Compound & Theory & Remark & Conduction offset (film less substrate) [eV] \\
\hline
film of SiC(111)B (F-43m) on K3Bi(0001) (P6_3/mmc) & r2SCAN+rVV10 with HSE06 band edges & - & 1.74 \\
film of InP(110) (F-43m) on ZnTe(110) (F-43m) & r2SCAN+rVV10 with HSE06 band edges & this method missed its lab check & -1.03 \\